First-principles data

At the r²SCAN+rVV10 level, LaBiS (P4/nmm) shows a computed E_g of 0.00 eV.
According to vdW-DF2, Mg2CdSn3O6 (Cm) (+6.75% shear strain between [100] and [010]) has a computed E_g of 1.21 eV.
At the HSE06 level, Be(IO3)2 (C2/c) shows a computed E_g of 4.95 eV.
At the HSE06 level, the (010) surface of CaPd2Sn (Pmmn) (10.2 Å film) shows a computed E_g of 0.00 eV.